* LaYO2F2 (R3m): DFT-HSE06 cell volume (hexagonal axes, Z = 3) 260.6 Å³
* MgPbS2 (P63mc): r2SCAN+rVV10 cell volume 203.6 Å³, number of atoms in the cell 8
* In2BP3O12 (P6_3/m): BLYP cell volume 488.2 Å³, number of formula units Z 2
* Li25Lu6Ir5 (P4/mmm): DFT-r2SCAN cell volume (Z = 1) 740.2 Å³, volume per atom 20.56 Å³
* orpiment (As2S3): MACE-MPA-0 (a learned potential that was trained on PBE), at its own relaxed structure and not DFT's cell volume 559.2 Å³, number of formula units Z 4
* Pu2Zn3Ga (R-3m): DFT-r2SCAN cell volume (hexagonal axes) 341.2 Å³, number of atoms in the cell 18
* Li8Ni2Ge3 (R-3c): DFT-PBE cell volume (hexagonal axes) 1103 Å³, number of formula units Z 6
* Mg3MoN3 (Cmcm): PET-OMAD-S (machine-learned potential) cell volume 332.6 Å³, number of atoms in the cell 28, volume per atom 11.88 Å³
* Cd5Zn2Se3Te4 (Imm2): PET-MAD-S 1.6 (machine-learned potential) cell volume 692.0 Å³, number of formula units Z 2
* Li2MgBr4 (Cmmm): DFT (LDA) cell volume (14 atoms) 306.6 Å³, volume per atom 21.90 Å³
* LaB2 (I4/mmm): PET-OMat-S (machine-learned potential) cell volume (6 atoms) 114.4 Å³
* CdRhSi2 (P4/nmm): r2SCAN+SOC cell volume (Z = 2) 128.3 Å³, volume per atom 16.03 Å³
* In4AuSb5 (I-4): DFT-HSE06 cell volume 673.3 Å³, number of formula units Z 2, volume per atom 33.67 Å³
* Cs3TaSe2Po2 (Fmm2): DFT-HSE06 cell volume (Z = 4) 1535 Å³
* ruarsite (RuAsS) (P21/c): DFT-r2SCAN cell volume 194.9 Å³, number of formula units Z 4
* Fe3In (Pmmn): DFT-r2SCAN cell volume 113.6 Å³, number of atoms in the cell 8, volume per atom 14.20 Å³
* Ca2AlTaO6 (I4/m): DFT (LDA) cell volume (Z = 2) 215.5 Å³
* NbRhCu (I4mm): OFR2 cell volume 86.69 Å³, number of formula units Z 2
* Ca2ZrFeO6 (Fm-3m): DFT-PBE (remark: doubtful) cell volume 479.4 Å³, number of formula units Z 4
* Ni3Sn (I4/mmm): DFT-r2SCAN cell volume (8 atoms) 100.5 Å³, volume per atom 12.56 Å³
* Y3PS2 (Immm): DFT-HSE06 cell volume 257.8 Å³, number of formula units Z 2
* Zn4SnTe5 (Imm2): DFT-PBEsol cell volume (Z = 2) 611.2 Å³
* Na2PdAs2 (Cmcm): PET-OMat-S (machine-learned potential) cell volume 466.4 Å³, number of atoms in the cell 20, volume per atom 23.32 Å³
* HgZnSSe (R3m): PBE+D3(BJ) cell volume (hexagonal axes) 289.6 Å³, number of formula units Z 3, volume per atom 24.13 Å³